When K2Mg(SeO3)2 (space group R-3m) is calculated with r2SCAN meta-GGA, the vibrational entropy S_vib at T = 50 K is 23 J/(mol K), the vibrational entropy S_vib at T = 100 K is 81 J/(mol K), the vibrational entropy S_vib at T = 200 K is 186 J/(mol K), the vibrational entropy S_vib at T = 298 K is 266 J/(mol K), the vibrational entropy S_vib at T = 600 K is 433 J/(mol K) and the vibrational entropy S_vib at T = 1000 K is 566 J/(mol K).